Q: What does r2SCAN+rVV10 give for mercury zinc beryllium telluride (Hg2ZnBeTe4) (space group #121) (face: (0 0 1))?
A: The share of the equilibrium shape on {001} is 5 %.